Simulation summary

At the DFT-r2SCAN level, triclinic B6 Rh2 Ru4 Ta3 (P1) shows an energy relative to competing phases of 11 meV/atom and a Fermi-level density of states of 0.51 per eV per atom.
At the r2SCAN+rVV10 level, monoclinic copper ditelluride (C2/m) shows an energy relative to competing phases of 29 meV/atom and a Fermi-level density of states of 0.45 per eV per atom.
At the r2SCAN+U level, triclinic lithium manganese orthosilicate (P1) shows an energy relative to competing phases of 22 meV/atom.
According to DFT-r2SCAN, orthorhombic P2 S1 (Imm2) has an energy relative to competing phases of 68 meV/atom.
At the r2SCAN+rVV10 level, tetragonal calcium thiocyanate (P4₂/nmc) shows an energy relative to competing phases of 271 meV/atom.
At the DFT-r2SCAN level, tetragonal Cu8 K2 S7 (I-4m2) shows an energy relative to competing phases of 1 meV/atom and a Fermi-level density of states of 0.62 per eV per atom.
At the DFT-r2SCAN level, tetragonal Ge1 Ho1 Pd5 (P4/mmm) shows an energy relative to competing phases of -26 meV/atom and a Fermi-level density of states of 0.15 per eV per atom.
At the DFT-r2SCAN level, hexagonal In2 Y1 (P6/mmm) shows an energy relative to competing phases of 47 meV/atom and a Fermi-level density of states of 0.45 per eV per atom.
According to r2SCAN+U+rVV10, monoclinic Cl2 I1 Ti1 (C2/m) has an energy relative to competing phases of 0 meV/atom.
According to r2SCAN+U+rVV10, monoclinic H1 O6 V3 (Cm) has an energy relative to competing phases of -15 meV/atom.
According to DFT-r2SCAN, LaBe2H7 (Pa-3) has an energy relative to competing phases of 47 meV/atom.
According to r2SCAN+rVV10, Cs2SrCaBr6 (I4/m) has an energy relative to competing phases of 12 meV/atom.
At the r2SCAN+U level, monoclinic F2 Ni9 O8 (C2/m) shows an energy relative to competing phases of 34 meV/atom.
According to r2SCAN+rVV10, orthorhombic Au2 Ge1 Hg1 Te4 (I222) (remark: with spin-orbit coupling) has an energy relative to competing phases of 52 meV/atom.
At the DFT-r2SCAN level, tetragonal B1 Be4 Co3 Ni2 (P4/mmm) shows an energy relative to competing phases of 21 meV/atom and a Fermi-level density of states of 0.31 per eV per atom.
At the r2SCAN+U level, orthorhombic Co1 Cr1 Fe1 O4 (Imma) shows an energy relative to competing phases of 15 meV/atom.